HfPtCuIn (F-43m)
functional: r²SCAN
formation energy: -0.63 eV per atom

NbVCu2Si4 (P4mm)
functional: r²SCAN
ρλ figure of merit along the worst transport axis: 60.7 ×10⁻¹⁶ Ω m²

Sr2(PO4)I (P21/c)
functional: r²SCAN
K: 30.3 GPa

Ba3InRhO6 (R-3c)
functional: r²SCAN
remark: without LO-TO splitting
highest Γ-point phonon frequency: 546 1/cm

AgCrP2Se6 (C2)
functional: r2SCAN+rVV10
effective mass of electrons: 2.30 m0

Tl4PbPu3O12 (Im-3m)
functional: r2SCAN shifted to the HSE06 gap
α_direct at λ = 589 nm: 0.00 per μm
ideal PCE at 0.5 μm absorber thickness (direct transitions only): 17.0 %

SrCaLa2S4 (P2/m)
functional: r2SCAN+rVV10
abs(CQ) for Ca: 0.167 MHz
highest zero-field quadrupole resonance frequency of the Ca nuclei: 0.036 MHz

Ca2Ir2InSn3 (Cm)
functional: r²SCAN
Ca 3d partial density of states at the Fermi level per eV per Ca atom: 0.28
Ir 5d partial density of states at the Fermi level per eV per Ir atom: 0.41
In 5s partial density of states at the Fermi level per eV per In atom: 0.040
In 5p partial density of states at the Fermi level per eV per In atom: 0.33
Sn 5s partial density of states at the Fermi level per eV per Sn atom: 0.036
Sn 5p partial density of states at the Fermi level per eV per Sn atom: 0.33

cubic double perovskite Ba2MgWO6
functional: r²SCAN
frequency of the strongest IR mode: 285 1/cm
intensity of the strongest IR band: 5860 km/mol
combined IR intensity of all vibrational modes: 9616 km/mol
highest polar LO phonon frequency: 702 1/cm

AlPO4 (P21)
functional: HSE06
computed direct gap Eg^dir: 7.44 eV
computed electronic band gap Eg with SOC included: 7.43 eV
experiment: AlPO4 (phase not stated): optical gap 8.1 eV

NbAs (P-6m2)
functional: r²SCAN
formation energy: -0.79 eV per atom

CaAg2GaF8 (P2/m)
functional: r²SCAN
B0: 28 GPa